Computed values

[SCAN0] Ba2LaBiO6 (R-3): V/N = 16.7 Å³/atom
[r2SCAN+rVV10] P-AuBr, at a temperature of 300 K: median heat-carrier speed in the least thermally conductive direction = 0.90 km/s, median phonon lifetime (heat-carrying modes, minimum-κ direction) = 24 ps
[PET-OMAD-S (machine-learned potential)] Ti2GaN (R3m): Voigt–Reuss–Hill shear modulus = 97.86 GPa, E_Hill = 240.3 GPa, energy difference ΔE with respect to the P63/mmc phase = 26.49 meV/atom, Poisson's ratio (Hill) = 0.228, longitudinal wave speed c_L in a polycrystal = 6.875 km/s, transverse wave speed c_T in a polycrystalline solid = 4.081 km/s
[r2SCAN] LaIrSi (P213), (110) surface, ending in La over LaIrSi: surface energy γ = 1.38 J m-2
[OFR2] NaTi2BiO6 (R3) (remark: doubtful: it includes the strain energy of another functional's geometry): ΔE_f = -2.54 eV atom⁻¹
[r2SCAN] Hf3Al/a-HfSiO4 (remark: a learned potential made the glass; this method failed a lab check: effective work function on HfO₂): effective work function (EWF) = 3.94 eV
[r2SCAN+U+rVV10] Fr2NaVCl6 (Fm-3m): valence band edge splitting ΔE_v between spin channels = 0.78 eV, onset of opposite-spin states above the bottom of the conduction band = 1.18 eV
[r2SCAN] CsTh2(PO4)3 (C2/c): vibrational frequency with the highest IR intensity = 1076 cm^-1, IR intensity of the most intense mode = 2646 km/mol, sum of infrared (IR) band intensities = 15137 km/mol, ω_LO,max = 1181 cm^-1
[HSE06] Ba3Ca2Si2N6 (C2/c), point defect V_Si: ε(4+/2+) − E_v = 0.07 eV, E_c − ε(4+/2+) = 2.57 eV, ε(2+/1+) − E_v = 1.57 eV, E_c − ε(2+/1+) = 1.06 eV, ε(1-/2-) − E_v = 2.08 eV, E_c − ε(1-/2-) = 0.55 eV
[r2SCAN] Ta3P6TeO24 (R3): valence band edge splitting ΔE_v between spin channels = 3.43 eV, onset of opposite-spin states above the bottom of the conduction band = 0.10 eV
[r2SCAN+rVV10] SnBiSb2 (P4/mmm): ρλ along the worst axis = 10.6 ×10⁻¹⁶ Ω m²
[r2SCAN] FeNi (Pmma): magnetization M = 1.80 μB/atom; vs lab value: Fe0.5Ni0.5 (alloy, Fm-3m): saturation moment per atom 1.56 μB (single crystal, 300 K, disordered, volume magnetization)
[r2SCAN+U] Cu2GeO4 (P42/mcm): bulk modulus K = 108 GPa
[r2SCAN+U+rVV10] CsNaCoCl4 (P21/m): density-of-states mass of conduction electrons = 17 m_e, conduction band effective density of states N_c at room temperature = 1.8e+21 cm^-3, energy separation to the next conduction band of the same spin = 0.00 eV, hole eff. mass = 19 m_e, hole DOS effective mass = 14 m_e, 300 K effective density of valence-band states N_V = 1.3e+21 cm^-3
[r2SCAN] GaAl3As4 (P-43m), at 600 K: phonon thermal conductivity = 21 W m⁻¹ K⁻¹, lattice thermal conductivity κ_l in the absence of isotopic disorder = 21 W m⁻¹ K⁻¹, lattice thermal conductivity at a grain size of 100 nm = 9.6 W m⁻¹ K⁻¹, phononic thermal diffusivity = 12 mm²/s, heat capacity at constant volume (C_v) = 1.76 MJ/(m³ K), anharmonic phonon line width in % of frequency (heat-capacity-weighted average) = 0.81
[r2SCAN+rVV10, against HSE06's band edges] beta-As2Te3 (R-3m), interstitial Co (remark: relaxed again to a volume 9% larger than its try's): donor ionization energy ΔE_D from the conduction band edge = 0.34 eV, acceptor ionisation energy (E_A − E_V) = 0.33 eV, ionization energy of the deepest defect level, measured from the nearer band edge = 0.19 eV
[r2SCAN] largely disordered AuLu on amorphous Al2O3 with 2 O/nm² between them (remark: a learned potential made the glass): vacuum work function of the separated metal slab = 3.425 eV, unrelaxed interfacial separation energy per unit area = 3.586 J m-2
[r2SCAN] VNi15Sb4 (P4/mmm): DOS at E_F = 0.82 per eV per atom
[r2SCAN+rVV10] lithium azide (LiN3) (C2/m), (010) face, t_film = 6.6 Å: computed energy gap = 4.45 eV
[r2SCAN+rVV10] SnGeO3 (P21/c) (remark: elastically unstable): C44 = 17.5 GPa, C55 = 15.6 GPa, C66 = -0.5 GPa, C15 = -3.7 GPa, C25 = 1.6 GPa, C35 = -30.3 GPa
[r2SCAN+U, of the electrons alone, at long wavelengths] NaCu3Ti2O6 (C2/m): birefringence = 0.059, index of refraction = 2.424
[r2SCAN+rVV10 with HSE06 band edges] Fddd Sc2Te3(001) on Im-3 IrP3(110): VBO (Sc2Te3 − IrP3) = -0.11 eV, CBO (Sc2Te3 − IrP3) = -0.47 eV
[r2SCAN and r2SCAN+rVV10] SeS2 (P1) (remark: signs depend on the cell's orientation): r62 = 4.80 pm/V, r21 = 2.81 pm/V, r22 = 2.41 pm/V, r52 = -2.01 pm/V, r63 = -1.64 pm/V, r41 = -1.23 pm/V
[r2SCAN] Bi5O7(NO3) (P21/c), self-trapped electron: polaron self-trapping energy = 1.01 eV, depth of the level below the bottom of the conduction band = 2.43 eV, distortion energy E_dist = 1.42 eV
[r2SCAN] Mo3Al4B2 (Cmmm): ρ_calc = 6.03 g/cc, E_hull (compound itself excluded from the hull) = 73 meV/atom, atomization energy per atom = 5.22 eV atom⁻¹, electronic density of states at the Fermi level N(E_F) = 0.37 per eV per atom
[r2SCAN with HSE06 band edges] Ca2ZrO4 (Pbam), O vacancy, site 4g at 0.23 0.04 0 (remark: further charges may be stable): full width at half maximum of the emission band at room temperature for hole capture at charge +1 = 0.66 eV
[r2SCAN with HSE06 band edges] WO3 (P21/c), point defect Ni_i, optimal growth conditions for forming the defect: defect formation energy at mid-gap = -1.43 eV
[r2SCAN] Ca3Zn2In9 (Immm): V/N = 24.9 Å³/atom
[HSE06] BiAmO2Cl2 (P4mm): computed E_g (direct) = 2.72 eV
[r2SCAN] VFe4Ir15 (P4/mmm): magnetization M = 0.00 μB/atom
[DD-RSH-CAM] ZnBeTe2 (Pmn21), point defect Zn_Te, Wyckoff position 2a (0, 0.86, 0.23): ε(2+/1+) − E_v = 0.64 eV, E_c − ε(2+/1+) = 2.24 eV, ε(1+/0) − E_v = 1.29 eV, E_c − ε(1+/0) = 1.59 eV, ε(0/1-) − E_v = 1.66 eV, E_c − ε(0/1-) = 1.21 eV
[r2SCAN] InTe (Fm-3m): unit-cell edge length a = 6.229 Å, ρ_calc = 6.662 g/cc, mean nearest-neighbor separation = 3.114 Å, minimum first-shell distance around Te = 3.114 Å, d_max from Te to its first coordination shell = 3.114 Å; vs lab value: a = 6.16 Å (NaCl type, made at high pressure and temperature); InTe (tetragonal, I4/mcm): density 6.29 g/cm³